When GaLaYZn (space group F-43m, No. 216) (cell parameters taken from LaYGaAl) is calculated with HSE12, the calculated band gap is 0.0 eV.

When BaN3W (space group P2_1/c, No. 14) is calculated with an optimally tuned hybrid (PBE-based), the tuned short-range exact-exchange admixture is 13.7 % and the quadratic spread of the Wannier function used to tune the functional is 2.47 Å².